DFT results

crystal & space group & theory & result \\
\hline
In2AsSb & P-4m2 & r²SCAN & conventional cell volume 254.5 Å³; number of formula units Z 2 \\
B2 ScCu & - & GGA-PBE & conventional cell volume (Z = 1) 34.48 Å³ \\
AlGe5Bi2 & R-3m & r²SCAN+rVV10 & conventional cell volume (hexagonal axes) 1275 Å³; number of formula units Z 6; volume per atom 26.56 Å³ \\
Al3P2N & P3m1 & GGA-PBEsol & conventional cell volume (6 atoms) 101.0 Å³ \\
ordered AgTe1.5Se0.5 & P-3m1 & GGA-PBEsol & conventional cell volume (6 atoms) 146.6 Å³ \\
cadmium(II) oxide & R3m & optB86b-vdW & conventional cell volume (hexagonal axes) 398.9 Å³; number of formula units Z 12; volume per atom 16.62 Å³ \\
ordered Pb2Sn0.5Ge0.5 & P4/mmm & SevenNet-l3i5 (machine-learned potential) & conventional cell volume 199.9 Å³; number of atoms in the cell 6 \\
AgMnNpS4 & Imma & r²SCAN & conventional cell volume 615.2 Å³; number of formula units Z 4; volume per atom 21.97 Å³ \\
Sn4HfGe3N8 & Pm & PET-OMat-S (machine-learned potential) & conventional cell volume (Z = 1) 241.8 Å³ \\
Sr3Pt2Sn4 & C2/m & r²SCAN & conventional cell volume (Z = 2) 485.8 Å³; volume per atom 26.99 Å³ \\
MgCdZn2S4 & R3m & GGA-PBEsol & conventional cell volume (hexagonal axes) 512.0 Å³; number of atoms in the cell 24 \\
SnGe3O8 & Immm & rigid-ion Morse (force field) & conventional cell volume 240.8 Å³; number of formula units Z 2 \\